Calculated properties

With r2SCAN, we obtain for Eu3Ir4Ge4 in I-43m a unit cell volume (22 atoms) of 447.5 Å³.